Simulation summary

PbCa2GeCl8 in P2/m by r²SCAN+rVV10 → volume 27.8 Å³ per atom
Fe3Co4Al in P4/mmm by r²SCAN → average QTAIM atomic volume of Fe 10.9 Å^3, average QTAIM atomic volume of Co 13.3 Å^3, average QTAIM atomic volume of Al 5.7 Å^3
PaKTe2 in R-3m by r²SCAN+rVV10 → density of states at the Fermi level 0.39 per eV per atom
GeSb2Te4 in I-4m2 by AM05 → volume 30.9 Å³ per atom